DFT results

C3Si5 in P-43m, #215 | r2SCAN | conventional cell volume: 100.2 Å³ | number of formula units Z: 1 | volume per atom: 12.52 Å³
ZrO2 in Pca21 | SevenNet-l3i5 (machine-learned potential) | unit cell volume: 141.7 Å³ | number of formula units Z: 4